rhombohedral Ag2NiO2 (R-3m, no. 166) / r2SCAN+U / rms atomic displacement of silver per Cartesian direction at 0 K 0.041 angstrom / rms atomic displacement of nickel per Cartesian direction at 0 K 0.038 angstrom / rms atomic displacement of oxygen per Cartesian direction at 0 K 0.065 angstrom